Computed values

When monoclinic GaAlInB2N5 (space group Cm, No. 8) is calculated with GGA-PBEsol, the conventional cell volume (20 atoms) is 187.7 Å³.
We ran BEEF-vdW on hexagonal Mg2Mn3O8 (magnesium manganese oxide) (space group P63mc, No. 186) and found that its conventional cell volume (26 atoms) is 274.8 Å³.
We ran r²SCAN on cubic intermetallic ScPdAgAl (space group F-43m, No. 216) and found that its conventional cell volume (Z = 4) is 268.3 Å³.
We ran r²SCAN+U on rhombohedral La2MgMnO6 (lanthanum magnesium manganese oxide) (space group R-3, No. 148) and found that its conventional cell volume (hexagonal axes, 30 atoms) is 350.1 Å³.
We ran rVV10 on monoclinic V2CAs2 (space group C2/m, No. 12) and found that its conventional cell volume (Z = 2) is 153.2 Å³.
When monoclinic Ba2GeTe2Se2 (space group P21/m, No. 11) is calculated with r²SCAN+rVV10, the conventional cell volume (Z = 2) is 476.0 Å³.
We ran HSE on orthorhombic intermetallic Nb8Tl (space group Fmmm, No. 69) and found that its conventional cell volume (36 atoms) is 658.8 Å³ and its volume per atom is 18.30 Å³.
We ran PET-MAD-S 1.6 (machine-learned potential) on tetragonal CsSrBrCl2 (space group P4/mmm, No. 123) and found that its conventional cell volume (Z = 1) is 192.1 Å³ and its volume per atom is 38.41 Å³.
We ran r²SCAN on orthorhombic Zr4Mn3Fe2Ni2Ru (space group Amm2, No. 38) and found that its conventional cell volume (24 atoms) is 362.4 Å³.
We ran PET-MAD-S 1.6 (machine-learned potential) on ZrOs2 (space group P63/mmc) and found that its conventional cell volume (12 atoms) is 201.1 Å³.
We ran rVV10 on tetragonal Eu2ZnGe2OS6 (space group P-421m, No. 113) and found that its conventional cell volume (Z = 2) is 547.0 Å³.
We ran r²SCAN+rVV10 on CsSnBrCl2 perovskite (space group P4/mmm, No. 123) and found that its conventional cell volume is 176.8 Å³, its number of atoms in the cell is 5 and its volume per atom is 35.37 Å³.
When orthorhombic zinc gallate (space group Imma, No. 74) is calculated with r²SCAN, the conventional cell volume (28 atoms) is 287.2 Å³.
We ran LAK on monoclinic Ba2V4Te3O18 (space group C2/c, No. 15) and found that its conventional cell volume is 1684 Å³ and its number of atoms in the cell is 108.
When K3Ni2AsO6 (space group C2/m) is calculated with r²SCAN+U, the conventional cell volume is 288.2 Å³ and the number of atoms in the cell is 24.
We ran GGA-PBEsol on tetragonal intermetallic Sc6Pd2Ga3Sn (space group I4mm, No. 107) and found that its conventional cell volume (24 atoms) is 447.1 Å³.
We ran GGA-PBEsol on rhombohedral BaCu4P2 (barium copper phosphide) (space group R-3m, No. 166) and found that its conventional cell volume (hexagonal axes, Z = 3) is 338.0 Å³.
We ran GGA-PBEsol on tetragonal intermetallic RuIn3 (space group P42/mnm, No. 136) and found that its conventional cell volume is 352.8 Å³ and its number of atoms in the cell is 16.
We ran GGA-PBEsol on rhombohedral Mg2Pb3S5 (magnesium lead sulfide) (space group R-3m, No. 166) and found that its conventional cell volume (hexagonal axes, 30 atoms) is 670.3 Å³.
When KSnFI2 (space group P21/m) is calculated with rVV10, the conventional cell volume is 321.5 Å³ and the number of atoms in the cell is 10.
When tetragonal intermetallic MoRu2IrAl2 (space group I4mm, No. 107) is calculated with HSE12s, the conventional cell volume (Z = 4) is 322.2 Å³ and the volume per atom is 13.42 Å³.
When orthorhombic intermetallic Zr3Co (space group Cmcm, No. 63) is calculated with SevenNet-l3i5 (machine-learned potential), the conventional cell volume is 319.1 Å³ and the number of atoms in the cell is 16.
When trigonal PuZn2P2 (plutonium zinc phosphide) (space group P-3m1, No. 164) is calculated with r²SCAN, the conventional cell volume is 94.05 Å³ and the number of formula units Z is 1.
When Ti2TaMoNi2 (space group P4mm) is calculated with GGA-PBEsol, the conventional cell volume (Z = 1) is 85.05 Å³.